| crystal | symmetry | case | method | surface ionisation energy [eV] | lab value |
|---|---|---|---|---|---|
| corundum-type In2O3 | R-3c | (10-11) surface, 6.9 Å film | DFT (PBEsol) | 8.0 | In2O3 (Ia-3): surface ionisation energy = 8.15 eV |
| rhombohedral ordered AlP$_{0.4}$As$_{0.6}$ | R3m | (11$\bar{2}$0) facet, 7.9-Å-thick slab | DFT (PBEsol) | 5.5 | - |